Task: estimate the r²SCAN result for Ti<sub>5</sub>Si<sub>2</sub>Sb<sub>2</sub> (Cmce).
Answer: interband imaginary permittivity ε″ at 3 eV 14 and interband imaginary permittivity ε″ at 5 eV 11